formula & space group & case & functional & remark & result \\
\hline
Zr$_{2}$Se & P6$_{3}$/mmc, #194 & - & PBEsol & doubtful & ab-plane electron-phonon resistivity at 300 K 76.16 μΩ-cm; phonon contribution to the c-axis resistivity at 300 K 183.6 μΩ-cm; electron-phonon coupling strength λ 0.334; mean free path of electrons at 300 K 3.405 nm \\
La$_{6}$CuAu & I4/mmm, #139 & - & r²SCAN & - & η$_{Q}$(Cu) 0.00 \\
cubic Pt(111) grown on orthorhombic BiTaO$_{4}$(010) & - & - & r2SCAN+rVV10 & this method failed a lab check: work of separation & work of separation 0.75 J m⁻² \\
Ni2AgGa2 & P-3m1 & on the lattice of Pt2AgGa2 & r2SCAN-L & - & density of states within about 0.2 eV of the Fermi energy 0.568 states/eV per atom \\